First-principles data

Within r2SCAN+rVV10, orthorhombic AsPSe3 (Ima2, orthorhombic) is found to have an effective mass of electrons along the crystallographic c axis of 0.69 m0, an electron effective mass along the a axis of 0.84 m0 and an electron mass parallel to the b-axis of 12 m0.
CrMo2S4 (C2/c) was studied in r²SCAN, where its elastic stiffness constant C44 equals 37.5 GPa, its elastic stiffness constant C55 equals 69.3 GPa, its elastic stiffness constant C66 equals 67.8 GPa, its elastic stiffness constant C15 equals 1.3 GPa, its elastic stiffness constant C25 equals 9.9 GPa and its elastic stiffness constant C35 equals 3.7 GPa.
Ba3NiSb2O9 (P63/mmc) was studied in HSE, where its electronic part of the relative permittivity (ε_el) equals 3.83, its refractive index (RI) equals 1.96, its birefringence equals 0.032, its optical reflectivity at photon energies below E_g equals 0.105 and its electronic polarizability equals 24.8 Å³ per formula unit.
Within r2SCAN+rVV10, trigonal F2O6PtTe2 (P-3, trigonal) is found to have a cell volume per atom of 14.2 A^3/atom.
Within r²SCAN, orthorhombic Ca2CuZn3 (Fmmm, orthorhombic) is found to have a minimum Cu–Zn interatomic distance of 2.47 angstrom and a minimum Ca–Zn interatomic distance of 3.15 angstrom.
Within r2SCAN+rVV10 shifted to the HSE06 gap, monoclinic AcRb3Sm2Te6 (C2/m, monoclinic) is found to have a n(589 nm, E ⊥ ab) of 2.53, a refractive index at 589 nm for light polarized along b of 2.77 and a refractive index along the a axis at 589 nm of 2.77.
orthorhombic CdCu2S2SnTe2 (Fmm2, orthorhombic) was studied in r2SCAN+rVV10 with HSE06 band edges, where its p-type pinning energy E_pin(p) − E_VBM equals -0.10 eV and its E_C − E_F at the n-type dopability limit equals 0.15 eV.
the (010) orthorhombic Mo2Nb3W3 surface (Immm, orthorhombic) (9.0 Å film) was studied in HSE12, where its computed energy gap equals 0.00 eV.
the (100) monoclinic Ba2CaIn2P4 surface (C2/m, monoclinic) (P-terminated, with In beneath, from the bulk band edges) was studied in HSE, where its conduction band minimum below the vacuum level equals 3.89 eV.
In on Sn's site next to Nb on Sn's site in rutile SnO2 (P42/mnm) was studied in PBE0, where its association energy (In_Sn[0] + Nb_Sn[1+] -> (In_Sn–Nb_Sn)[1+], isolated defects minus complex) equals 0.39 eV and its association energy (In_Sn[1-] + Nb_Sn[1+] -> (In_Sn–Nb_Sn)[0], isolated defects minus complex) equals 0.70 eV.
Within r²SCAN, wurtz-kesterite Ag2S4SiZn (remark: signs depend on the cell's orientation) is found to have a piezoelectric strain tensor component d11 of -5.8 pC/N, a piezoelectric strain tensor component d12 of 3.5 pC/N, a piezoelectric strain tensor component d13 of 3.3 pC/N, a piezoelectric strain tensor component d15 of -0.2 pC/N, a piezoelectric strain tensor component d24 of -0.2 pC/N and a piezoelectric strain tensor component d26 of 9.8 pC/N.
tetragonal Er2NiRuSiSn2Te (P4/nmm, tetragonal) was studied in r²SCAN, where its enthalpy of formation equals -0.86 eV per atom.
tetragonal BaCoO5Sr2 (I4/mcm, tetragonal) was studied in r2SCAN+U, where its antiferromagnetic ordering temperature equals 27 K, its T_MF equals 39 K, its Weiss temperature equals -6.0 K, its magnon bandwidth equals 5.7 meV, its maximum magnon velocity equals 2.0 km/s and its min. magnon speed equals 1.1 km/s.
LaSc3Zn2 (P4/mmm) was studied in r²SCAN, where its occupation n_5d per La atom equals 2.8, its occupied La 5d band center relative to the Fermi level equals -1.01 eV, its occupation n_4f per La atom equals 0.1, its occupied La 4f band center relative to the Fermi level equals -0.56 eV, its occupation n_3d per Sc atom equals 2.0 and its occupied Sc 3d band center relative to the Fermi level equals -1.24 eV.
Hole transport in orthorhombic KNaSe (Pnma, orthorhombic) was studied in HSE06 + spin-orbit coupling, where its Seebeck coefficient at 900 K and a carrier concentration of 1e+18 cm⁻³ equals 756 μV/K, its Seebeck coefficient at 900 K and a carrier concentration of 1e+19 cm⁻³ equals 557 μV/K, its Seebeck coefficient at 900 K and a carrier concentration of 1e+20 cm⁻³ equals 360 μV/K and its Seebeck coefficient at 900 K and a carrier concentration of 1e+21 cm⁻³ equals 172 μV/K.
Within r²SCAN, HfZr2Ni2Pd2As4 (Pm) is found to have a ρλ figure of merit along the worst transport axis of 207 ×10⁻¹⁶ Ω m².
orthorhombic HfMnS5Sr2 (Cmc21, orthorhombic) was studied in r²SCAN, where its specific heat c_v at 298 K equals 0.365 J/g·K.
Within r2SCAN+U, orthorhombic Cl5K2Pu (Pnma, orthorhombic) is found to have a J_s of 0.26 T.
Nb3Au2 deposited on aluminum antimonide (001) was studied in r²SCAN, where its interfacial energy γ equals 0.84 J m⁻².
CuZn(110) on a Ta-terminated ditantalum nitride (10−11) substrate was studied in r2SCAN+rVV10, where its ideal work of separation equals 3.80 J m⁻², its W_ad (capped at 2γ_metal) equals 3.23 J m⁻², its wetting angle θ equals 0 ° and its interface distance d_int equals 1.69 angstrom.
Within r²SCAN, orthorhombic B20Na3 (Cmmm, orthorhombic) is found to have a spectral position of the reflectivity minimum of 680 nm and a R_min at the reflectivity dip of 8 %.
Within r2SCAN+rVV10, cubic AgBr6Fr2In (Fm-3m, cubic) is found to have an EFG V_zz (Fr) of 0.00 ×10²¹ V/m², an EFG V_zz (Ag) of 0.00 ×10²¹ V/m², an EFG V_zz (In) of 0.00 ×10²¹ V/m², an EFG V_zz (Br) of 31.8 ×10²¹ V/m², an asymmetry parameter of the electric field gradient at Br of 0.00 and a Br quadrupolar coupling constant C_Q (absolute value) of 237 MHz.
Within GGA-PBEsol, monoclinic Cu2Na2PRb2Sb (Pm, monoclinic) is found to have a strong-absorption onset (α = 10 μm⁻¹) of 1.766 eV, a reflectivity R(λ = 589 nm) of 36.52 %, a n(589 nm) of 3.740, an imaginary part of the refractive index at 589 nm of 1.049, a n(193 nm) of 0.875 and an imaginary part of the refractive index at 193 nm of 1.416.
hexagonal Ge2Rh3Y (P6/mmm, hexagonal) was studied in r²SCAN, where its reflectance at a wavelength of 450 nm equals 40 %, its reflectance at a wavelength of 550 nm equals 59 %, its reflectance at a wavelength of 633 nm equals 68 % and its reflectance at a wavelength of 650 nm equals 67 %.
Within r2SCAN+rVV10, non-crystalline B75N15Si10 (ρ = 2.356 g/cm³) (remark: a learned potential made the glass) is found to have a scalar pressure P of -5.1 GPa.
Within r2SCAN+rVV10, triclinic C19H14O2S3 (P-1, triclinic) is found to have an occupation n_2p per C atom of 2.8, an occupied C 2p band center relative to the valence band maximum of -5.27 eV, an occupation n_1s per H atom of 0.7, an occupied H 1s band center relative to the valence band maximum of -6.10 eV, an occupation n_2p per O atom of 4.6 and an occupied O 2p band center relative to the valence band maximum of -3.95 eV.
orthorhombic CrO4ScZn (Imma, orthorhombic) was studied in r2SCAN+U, where its minimum Zn–O interatomic distance equals 1.96 angstrom, its minimum Cr–O interatomic distance equals 2.00 angstrom and its minimum Sc–O interatomic distance equals 2.08 angstrom.
elpasolite Cs2NaScF6 (Fm-3m) was studied in r²SCAN (remark: The zero-point shift is larger than 1.5 eV, far beyond any that we have tested, so it's doubtful), where its Fröhlich α for holes equals 22 and its electron Fröhlich coupling constant equals 17.
V2Te2O7F2 (P-1) was studied in r2SCAN+U+rVV10, where its J_s equals 0.14 T.
Within r²SCAN, Ge substituting for Al (Ge_Al) (site 2 of 3) in orthorhombic Al6Fe (Cmcm, orthorhombic) (1 in 24) is found to have a N(E) within ~0.4 eV of E_F of 0.319 states/eV per atom.
Within r²SCAN, tetragonal AuP2Si (P-4m2, tetragonal) is found to have a N(E) within ~0.2 eV of E_F of 0.389 states/eV per atom, an average v_F of 4.406 10⁵ m/s, a direction-averaged Drude plasma frequency of 3.471 eV, a Drude ħω_p (ab-plane component) of 3.777 eV, a Drude ħω_p (c-axis component) of 2.761 eV and a direction-averaged resistivity scaling figure of merit (ρ_0λ) of 20.58 10⁻¹⁶ Ω m².
monoclinic CuLaSe2 (P21/c, monoclinic) (at 300 K) was studied in r²SCAN, where its grain-interior phonon thermal conductivity parallel to a at 100 nm grain size equals 0.87 W/mK, its lattice thermal conductivity along the b axis within a single 100 nm grain equals 1.1 W/mK and its lattice thermal conductivity κ_L of an individual 100 nm crystallite along the c axis equals 0.94 W/mK.